Simulation summary

monoclinic TaBiBa2O6; r²SCAN; Bader partial charge averaged over Ba sites 1.59 e; Bader partial charge averaged over Bi sites 1.94 e; Bader partial charge averaged over Ta sites 2.98 e; Bader partial charge averaged over O sites -1.35 e
V5O12 (C2); r2SCAN+U and HSE06 (remark: signs depend on the cell's orientation); piezoelectric charge coefficient d14 7.5 pC/N; piezoelectric charge coefficient d16 -3.0 pC/N; piezoelectric charge coefficient d21 11.1 pC/N; piezoelectric charge coefficient d22 -16.8 pC/N; piezoelectric charge coefficient d23 -2.5 pC/N; piezoelectric charge coefficient d25 5.6 pC/N
C7H3NO4Pb (P21/c); r2SCAN+rVV10; ΔEf -0.52 eV/atom
SnV7 (I4/mmm); r²SCAN; Weiss temperature -410 K
Co3Si (Fm-3m); GGA-PBEsol; ΔEf -0.30 eV/atom
FeNi3(111) [Pm-3m]/LiNbO2(0001) [P63/mmc]; r2SCAN+rVV10 (remark: this method failed a lab check: work of separation); work of separation per unit area 1.03 J m-2
Ni5PdFe6(010) surface (Cmmm), 5.3 Å film; HSE; E_vac − EF 4.37 eV
In3AgCu2La3 (P-62m); r²SCAN; unscreened Drude plasma energy 2.57 eV; smallest principal Drude plasma energy ħω_p 2.21 eV; energy of the lowest plasmon mode 11.81 eV; percentage of solar radiation absorbed by an opaque slab 41 %; daylight transmittance of a 10 nm film 20 %; hyperbolic window width 0.00 eV